ZrAu6Ag in C2/m, monoclinic, Vac_Au^0 defect (next to 2 Ag, 8 Au and 2 Zr), 32-atom cell / DFT-r2SCAN / average outward breathing displacement of the defect's nearest neighbours: -0.057 angstrom / largest displacement magnitude among host-lattice atoms: 0.114 angstrom
Ba3(VO)2(PO4)4 in P-1, triclinic, La_Ba defect, site 2i at 0.42 0.79 0.41 / r²SCAN with HSE06 band edges (remark: further charges may be stable) / 300 K emission peak width (FWHM) for capture of a VBM hole by the 0 charge state: 0.65 eV
NH4NaMnP2O7·3H2O in Cc, monoclinic / r²SCAN+U and HSE06 (remark: signs depend on the cell's orientation) / piezoelectric stress constant (e31): -0.23 C/m² / piezoelectric stress constant (e32): -0.31 C/m² / piezoelectric stress constant (e33): -0.39 C/m² / piezoelectric stress constant (e35): -0.02 C/m²
Sr2TiPtO6 in Fm-3m, cubic / DFT-r2SCAN / unit-cell parameter a: 7.875 angstrom / volumetric mass density: 6.994 g/cm^3 / mean nearest-neighbor separation: 2.116 angstrom
Tl5Mg3Br12 in P-62m, hexagonal / r²SCAN+rVV10 / Fermi-level density of states: 0.31 per eV per atom
SiCH3 in P-3, trigonal / DFT-HSE06 / calculated smallest valence-to-conduction band separation at the same k-point: 2.26 eV
Sr2BiScO6 in P21/c, monoclinic, at 600 K / DFT-r2SCAN / lattice heat conductivity: 2.0 W/(m K) / κ_lat without phonon-isotope scattering: 2.0 W/(m K) / lattice thermal conductivity at a grain size of 100 nm: 1.7 W/(m K) / thermal diffusivity α (lattice only): 0.72 mm²/s / isochoric heat capacity per unit volume: 2.84 MJ/(m³ K) / heat-capacity-weighted relative anharmonic linewidth (% of phonon frequency): 6.5
cubic yttrium sesquioxide, Zr_Y–Al_Y center / DFT-HSE06 / pairing energy (Fermi level at the host's own trapped hole's level, > 0 is attractive): -0.51 eV / pairing energy (Fermi level in the middle of the gap, > 0 is attractive): 0.19 eV / pairing energy (Fermi level at the conduction band minimum, > 0 is attractive): -0.07 eV / pairing energy (neutral defects, > 0 is attractive): 0.28 eV